First-principles data

Q: What does DFT-r2SCAN give for tetragonal Cu2ZnCl4 [I-42m]?
A: The volume is 21.6 A^3/atom.

Q: What does r2SCAN+U shifted to the HSE06 gap give for trigonal RbCrW2O8 [P-3m1]?
A: The real part of the refractive index at 589 nm with the electric field perpendicular to c is 1.84 and the index of refraction for c-polarized light (589 nm) is 1.85.

Task: estimate the DFT-r2SCAN result for BiAm3O3 [C2/m].
Answer: net magnetization 1.49 T and Fermi-level spin polarization 92 %

Q: What does DFT-r2SCAN give for YSc2ZrO [P4/mmm]?
A: The density of states at the Fermi energy is 0.80 per eV per atom.

Q: What does DFT-HSE06 give for a neutral missing sodium atom (V_Na) in rhombohedral NaHgF3 [R3c] (40-atom supercell) (remark: doubtful: a missing or small moment may come from starting with too little spin, or none)?
A: The calculated largest energy gap near the Fermi level is 3.069 eV.

Q: What does r2SCAN+rVV10 give for monoclinic Cr2RuSb6 [P21/c]?
A: The volume is 22.3 A^3/atom.

Task: estimate the DFT-r2SCAN result for Ag3Zn3Ga2 [C2/m].
Answer: reflectance at 450 nm 75 %, reflectance at 550 nm 75 %, reflectance at 633 nm 77 % and reflectance at 650 nm 77 %

Q: What does DFT-r2SCAN give for hexagonal Ti6GeBi2 [P-62m]?
A: The perceptual lightness L* is 73, the a* value is 5, the CIELAB yellow-blue coordinate b* is 1 and the chroma in the CIE L*a*b* colour space is 5.

Q: What does DFT-r2SCAN give for monoclinic Ca2ZrSnN4 [P2/m]?
A: The energy above hull (E_hull) is 51 meV atom⁻¹, the E_coh per atom is 5.17 eV atom⁻¹, the theoretical density is 5.43 g cm⁻³ and the heat of formation with spin-orbit effects included is -1.132 eV atom⁻¹.

Q: What does DFT-HSE06 give for monoclinic Ba4LuPt3O12 [C2/m]?
A: The calculated VBM–CBM gap is 0.00 eV.

Q: What does DFT-r2SCAN give for orthorhombic CaTi3Bi4 [Fmmm]?
A: The principal component of the electric field gradient at the calcium site is -0.34 ×10²¹ V/m², the (Vxx − Vyy)/Vzz at the Ca site is 0.62, the magnitude of the Ca quadrupole coupling constant is 0.334 MHz and the Ca NQR frequency ν_NQR (highest line) is 0.069 MHz.

Q: What does r2SCAN-L give for Ti2CuNi3Al2 [P-4m2]?
A: The ΔEf is -0.55 eV atom⁻¹.

Q: What does DFT-r2SCAN give for VRhPt2 [P4/mmm]?
A: The net magnetization is 0.17 μB per atom.

Q: What does DD-RSH-CAM give for hexagonal Y3CuSnSe7 [P63]?
A: The calculated VBM–CBM gap is 2.27 eV.

Task: estimate the DFT-r2SCAN result for the (001) surface of RbCuCl3 [C2/c] (ending in Cl over Cu, from the bulk band edges).
Answer: conduction band minimum below the vacuum level 6.37 eV

Q: What does DFT-PBEsol give for Nb4B2SnP [P-6m2]?
A: The density of states within about 0.2 eV of the Fermi energy is 0.385 states/eV per atom, the VRH shear modulus G is 113.1 GPa, the VRH-averaged elastic modulus E is 282.6 GPa, the elastic tensor component C11 is 301.8 GPa, the elastic tensor component C12 is 109.7 GPa and the elastic tensor component C13 is 138.2 GPa.